According to r2SCAN+D3(BJ), monoclinic Pt$_{3}$S$_{4}$TeSe in Cm, no. 8 has a mean distance from Te to its 3 nearest neighbours of 2.626 Å and a mean distance from Se to its 3 nearest neighbours of 2.515 Å.